Calculated properties

With HSE, we obtain for NiAg2 (I4/mmm) (remark: without LO-TO splitting) a highest zone-center phonon frequency of 200 cm⁻¹.
Calculations on rubidium dibromoiodide (RbIBr2) (P6_3/mmc, No. 194) with r²SCAN (remark: without LO-TO splitting) yield a highest zone-center phonon frequency of 203 cm⁻¹.
With r²SCAN, we obtain for Na2YScSeS3 (Pm) (remark: without LO-TO splitting) a highest zone-center phonon frequency of 300 cm⁻¹.
Calculations on Al2PbS4 (I422, No. 97) with PBEsol+SOC (remark: without LO-TO splitting) yield a highest zone-center phonon frequency of 497 cm⁻¹.
With r²SCAN, we obtain for O6PbTiZn2 (R3, No. 146) (remark: without LO-TO splitting) a highest zone-center phonon frequency of 680 cm⁻¹.
Calculations on Ir2PdZr (P4/mmm, No. 123) with HSE12s (remark: without LO-TO splitting) yield a highest zone-center phonon frequency of 220 cm⁻¹.
With r²SCAN, we obtain for Sr3LaY3O9 (R3) (remark: without LO-TO splitting) a highest zone-center phonon frequency of 641 cm⁻¹.
Calculations on Mn3V2O8 (P-1) with r²SCAN (remark: without LO-TO splitting) yield a highest zone-center phonon frequency of 846 cm⁻¹.
Calculations on SrIn2H2 (P-3m1) with GGA-PBEsol (remark: without LO-TO splitting) yield a highest zone-center phonon frequency of 1197 cm⁻¹.
With GGA-PBEsol, we obtain for CuN2V (R-3m, No. 166) (remark: without LO-TO splitting) a highest zone-center phonon frequency of 589 cm⁻¹.
With PET-MAD-S 1.6 (machine-learned potential), we obtain for Sn2TaTi3 (P-3m1, No. 164) (remark: without LO-TO splitting) a highest zone-center phonon frequency of 278 cm⁻¹.
With r²SCAN, we obtain for Cd2SSe (I4_1/amd, No. 141) (-0.75% biaxial strain in the (001) plane) (remark: without LO-TO splitting) a highest zone-center phonon frequency of 237 cm⁻¹.